First-principles data

With vdW-DF2, we obtain for tetragonal Zr4Pd5In [P4/mmm] an electronic DOS in a window of about ±0.2 eV centered on the Fermi energy of 1.052 states/eV per atom.